Computed values

formula & space group & system & functional & remark & result \\
\hline
hexagonal W$_{2}$MoSe$_{2}$S$_{4}$ & P-6m2 & selenium vacancy defect, at the allowed chemical potentials that minimize its formation energy & r2SCAN+rVV10 with HSE06 band edges & - & defect formation energy at the valence band maximum (q = 0) 1.54 eV; defect formation energy at the valence band maximum (q = -1) 2.86 eV \\
2H-molybdenum sulfide selenide & - & sulfur-on-selenium antisite, at the allowed chemical potentials that minimize its formation energy & r2SCAN+rVV10 with HSE06 band edges & - & defect formation energy at the valence band maximum (q = 0) -0.02 eV \\
rhombohedral Al4C3 & R-3m & P on C's site, site 3a at 0 0 0, in the growth that favours it most & r2SCAN with HSE06 band edges & - & defect formation energy at the valence band maximum (q = +1) -0.15 eV; defect formation energy at the valence band maximum (q = 0) 1.93 eV \\
orthorhombic CaGe$_{2}$O$_{5}$ & Pbam & interstitial oxygen, at the allowed chemical potentials that minimize its formation energy & r2SCAN with HSE06 band edges & further charges may be stable & defect formation energy at the valence band maximum (q = +1) 2.02 eV; defect formation energy at the valence band maximum (q = 0) 3.33 eV; defect formation energy at the valence band maximum (q = -1) 6.12 eV; defect formation energy at the valence band maximum (q = -2) 9.25 eV \\
Ba2Ti4O9F2 & C2/m & F vacancy, in the growth that favours it most & r2SCAN with HSE06 band edges & further charges may be stable & defect formation energy at the valence band maximum (q = +1) -2.87 eV \\
orthorhombic Sr$_{2}$PO$_{3}$N & Pnma & nitrogen vacancy defect, at the allowed chemical potentials that minimize its formation energy & r2SCAN with HSE06 band edges & - & defect formation energy at the valence band maximum (q = +2) -1.95 eV; defect formation energy at the valence band maximum (q = +1) -1.53 eV; defect formation energy at the valence band maximum (q = 0) 2.57 eV; defect formation energy at the valence band maximum (q = -1) 7.26 eV \\
zinc silicate-II & - & silicon-on-zinc antisite, at the allowed chemical potentials that minimize its formation energy & r2SCAN with HSE06 band edges & further charges may be stable & defect formation energy at the valence band maximum (q = +2) -4.51 eV; defect formation energy at the valence band maximum (q = +1) -0.01 eV; defect formation energy at the valence band maximum (q = 0) 4.56 eV \\
rhombohedral magnesium cyanamide & R-3m & vanadium-for-magnesium substitution, at the allowed chemical potentials that minimize its formation energy & r2SCAN with HSE06 band edges & - & defect formation energy at the valence band maximum (q = -3) 15.73 eV \\
trigonal barium tetragermanate & P321 & hydrogen interstitial defect, at the allowed chemical potentials that minimize its formation energy & r2SCAN with HSE06 band edges & The perfect crystal gains by a distortion that a defect or a carrier set off in another calculation, so it is probably unstable at 0 K, and these numbers are for the undistorted form & defect formation energy at the valence band maximum (q = +1) -2.37 eV; defect formation energy at the valence band maximum (q = -1) 6.00 eV \\
CaB4O7 & Pmn21 & Dy on Ca's site, in the growth that favours it most & r2SCAN with HSE06 band edges & further charges may be stable & defect formation energy at the valence band maximum (q = +1) -3.42 eV; defect formation energy at the valence band maximum (q = 0) 3.49 eV; defect formation energy at the valence band maximum (q = -1) 8.84 eV; defect formation energy at the valence band maximum (q = -2) 16.51 eV \\
orthorhombic ordered Mg$_{0.5}$Cd$_{0.5}$Te & Pmn2$_{1}$ & cadmium vacancy defect, at the allowed chemical potentials that minimize its formation energy & r2SCAN+rVV10 with HSE06 band edges & - & defect formation energy at the valence band maximum (q = +2) 1.50 eV; defect formation energy at the valence band maximum (q = 0) 2.29 eV; defect formation energy at the valence band maximum (q = -1) 2.48 eV; defect formation energy at the valence band maximum (q = -2) 3.61 eV \\
orthorhombic strontium aluminum phosphide (Sr$_{3}$AlP$_{3}$) & Cmce & hydrogen interstitial defect, at the allowed chemical potentials that minimize its formation energy & r2SCAN+rVV10 with HSE06 band edges & - & defect formation energy at the valence band maximum (q = +1) -0.04 eV; defect formation energy at the valence band maximum (q = -1) 2.70 eV \\
β-copper thiocyanate & P6$_{3}$mc & interstitial copper, host decomposition products as atomic reservoirs & r2SCAN with HSE06 band edges & - & defect formation energy at the valence band maximum (q = +1) 0.99 eV; defect formation energy at the valence band maximum (q = -1) 3.49 eV; defect formation energy at the valence band maximum (q = -2) 5.22 eV; defect formation energy at the valence band maximum (q = -3) 8.23 eV \\
monoclinic ordered Mg$_{0.125}$Zn$_{0.875}$O & Cm & fluorine-for-oxygen substitution, 2a site (0.78, 0, 0.67), most favorable growth conditions for the defect & r2SCAN with HSE06 band edges & further charges may be stable & defect formation energy at the valence band maximum (q = +1) -1.67 eV; defect formation energy at the valence band maximum (q = 0) 1.10 eV \\
monoclinic GeNb$_{2}$Te$_{4}$ & P2$_{1}$/c & arsenic-for-tellurium substitution, 4e (0.06, 0.01, 0.38), under optimal growth conditions for forming this defect & r2SCAN+rVV10 with HSE06 band edges & - & defect formation energy at the valence band maximum (q = 0) 0.62 eV; defect formation energy at the valence band maximum (q = -1) 0.65 eV \\
triclinic barium yttrium aluminum selenide (Ba$_{2}$YAlSe$_{5}$) & P-1 & magnesium-for-aluminum substitution, at the allowed chemical potentials that minimize its formation energy & r2SCAN+rVV10 with HSE06 band edges & further charges may be stable & defect formation energy at the valence band maximum (q = +1) 1.29 eV; defect formation energy at the valence band maximum (q = 0) 0.91 eV; defect formation energy at the valence band maximum (q = -1) 1.59 eV \\
C17H17O5P & P21 & O vacancy, site 2a at -0.01 0.3 0.86, in equilibrium with the phases into which the crystal would decompose & r2SCAN+rVV10 with HSE06 band edges & Its formation energy is below zero at every Fermi level, so either the crystal takes up this defect in bulk, or a competing phase that would limit it isn't listed & defect formation energy at the valence band maximum (q = 0) -0.26 eV \\
Cu2ZrTe3 & C2/m & Cu on Zr's site, in the growth that favours it most & r2SCAN+rVV10 with HSE06 band edges & further charges may be stable & defect formation energy at the valence band maximum (q = -2) 1.38 eV \\
cubic ordered Ba$_{0.25}$Sr$_{0.75}$F$_{2}$ & Pm-3m & lithium-for-strontium substitution, at the allowed chemical potentials that minimize its formation energy & r2SCAN with HSE06 band edges & - & defect formation energy at the valence band maximum (q = +1) 1.64 eV; defect formation energy at the valence band maximum (q = 0) 2.81 eV; defect formation energy at the valence band maximum (q = -1) 4.19 eV \\
monoclinic gold tin phosphide (Au$_{3}$SnP$_{7}$) & P2$_{1}$/m & arsenic-for-phosphorus substitution, 2e (0.26, 0.25, 0.71), under optimal growth conditions for forming this defect & r2SCAN with HSE06 band edges & - & defect formation energy at the valence band maximum (q = 0) 0.14 eV \\
rhombohedral CdIn$_{4}$P$_{4}$Se & R3m & selenium vacancy defect, at the allowed chemical potentials that minimize its formation energy & r2SCAN+rVV10 with HSE06 band edges & - & defect formation energy at the valence band maximum (q = +2) 0.72 eV; defect formation energy at the valence band maximum (q = +1) 1.23 eV; defect formation energy at the valence band maximum (q = 0) 1.29 eV; defect formation energy at the valence band maximum (q = -1) 2.57 eV; defect formation energy at the valence band maximum (q = -2) 4.06 eV \\
kesterite Cu$_{2}$BeSnSe$_{4}$ & - & tin-on-copper antisite, growth environment most conducive to this defect, lattice site 2c (0, 0.5, 0.25) & r2SCAN with HSE06 band edges & further charges may be stable & defect formation energy at the valence band maximum (q = +3) 0.88 eV; defect formation energy at the valence band maximum (q = +2) 1.05 eV; defect formation energy at the valence band maximum (q = +1) 1.42 eV; defect formation energy at the valence band maximum (q = 0) 2.61 eV \\
monoclinic silver zinc indium selenide (AgZnInSe$_{3}$) & Cm & magnesium-for-indium substitution, at the allowed chemical potentials that minimize its formation energy & r2SCAN+rVV10 with HSE06 band edges & further charges may be stable & defect formation energy at the valence band maximum (q = -1) 0.75 eV \\
cubic cadmium(II) oxide & Fm-3m & silver-for-cadmium substitution, at the allowed chemical potentials that minimize its formation energy & r2SCAN with HSE06 band edges & further charges may be stable & defect formation energy at the valence band maximum (q = +1) 0.27 eV \\